## TiNbGaC [P63/mmc], random alloy
DFT (r2SCAN) results
mixing energy: -22.3 meV atom⁻¹
ΔH$_{mix}$/[x(1 − x)]: -0.178 eV per shared site
density: 6.60 g/cc
volume expansion relative to Vegard's rule: -0.3 %

## MnPt$_{0.25}$Rh$_{0.75}$ [No. 221], substitutionally disordered alloy
DFT (r2SCAN) results
mixing energy: 18.7 meV atom⁻¹
ΔH$_{mix}$/[x(1 − x)]: 0.199 eV per shared site
net spin magnetization: 0.00 Bohr magnetons per atom
density: 10.55 g/cc
volume expansion relative to Vegard's rule: 0.2 %

## Co$_{1.5}$Rh$_{0.5}$Si [No. 62], substitutionally disordered alloy
DFT (r2SCAN) results
mixing energy: 27.2 meV atom⁻¹
ΔH$_{mix}$/[x(1 − x)]: 0.217 eV per shared site
net spin magnetization: 0.47 Bohr magnetons per atom
density: 8.25 g/cc
volume expansion relative to Vegard's rule: 1.7 %

## Mg0.104Zn0.896Se [P63mc], random alloy
r2SCAN+rVV10 results
mixing energy: 5.4 meV atom⁻¹
ΔH$_{mix}$/[x(1 − x)]: 0.116 eV per shared site
density: 5.10 g/cc
volume expansion relative to Vegard's rule: 0.0 %

## Nb$_3$Te$_{0.25}$Rh$_{0.75}$ [No. 223], substitutionally disordered alloy
DFT (r2SCAN) results
mixing energy: 22.4 meV atom⁻¹
ΔH$_{mix}$/[x(1 − x)]: 0.477 eV per shared site
density: 9.27 g/cc
volume expansion relative to Vegard's rule: 0.1 %

## Cd$_{0.75}$Zn$_{0.25}$SnAs$_2$ [No. 122], substitutionally disordered alloy
r2SCAN+rVV10 results
mixing energy: 4.5 meV atom⁻¹
ΔH$_{mix}$/[x(1 − x)]: 0.095 eV per shared site
density: 5.64 g/cc
volume expansion relative to Vegard's rule: 0.0 %

## GaSe$_{0.625}$S$_{0.375}$ [No. 194], substitutionally disordered alloy
r2SCAN+rVV10 results
mixing energy: 4.4 meV atom⁻¹
ΔH$_{mix}$/[x(1 − x)]: 0.037 eV per shared site
density: 4.63 g/cc
volume expansion relative to Vegard's rule: 0.4 %

## Ni$_{0.875}$Sn$_{0.125}$O [No. 225], substitutionally disordered alloy
r2SCAN+U results
mixing energy: 87.5 meV atom⁻¹
ΔH$_{mix}$/[x(1 − x)]: 1.600 eV per shared site
net spin magnetization: 0.00 Bohr magnetons per atom
density: 6.82 g/cc
volume expansion relative to Vegard's rule: 1.1 %

## Sc$_{0.75}$Hf$_{0.25}$Al$_3$ [No. 221], substitutionally disordered alloy
DFT (r2SCAN) results
mixing energy: -5.3 meV atom⁻¹
ΔH$_{mix}$/[x(1 − x)]: -0.112 eV per shared site
density: 3.90 g/cc
volume expansion relative to Vegard's rule: -0.2 %

## Ge$_{0.875}$Ag$_{0.125}$S [No. 62], substitutionally disordered alloy
r2SCAN+rVV10 results
mixing energy: 24.9 meV atom⁻¹
ΔH$_{mix}$/[x(1 − x)]: 0.456 eV per shared site
net spin magnetization: 0.00 Bohr magnetons per atom
density: 4.39 g/cc
volume expansion relative to Vegard's rule: -0.1 %

## Rh$_{0.5}$Hf$_{0.5}$Sn [No. 198], substitutionally disordered alloy
DFT (r2SCAN) results
remark: The cell didn't keep the structure that is given, since its atoms moved up to 1.2 Å from their sites and it was strained by 5%, so its values are those of a distorted form
mixing energy: 34.0 meV atom⁻¹
ΔH$_{mix}$/[x(1 − x)]: 0.272 eV per shared site
density: 10.48 g/cc
volume expansion relative to Vegard's rule: 4.9 %

## Sc$_2$Ge$_{1.8}$Si$_{0.2}$O$_7$ [No. 12], substitutionally disordered alloy
DFT (r2SCAN) results
mixing energy: 1.1 meV atom⁻¹
ΔH$_{mix}$/[x(1 − x)]: 0.065 eV per shared site
density: 4.13 g/cc
volume expansion relative to Vegard's rule: -0.1 %